First-principles data

Calculations on SnGeO4 (I-4m2) (at 10 GPa) with PET-OMAD-S (machine-learned potential) yield a volume of 11.5 Å³/atom.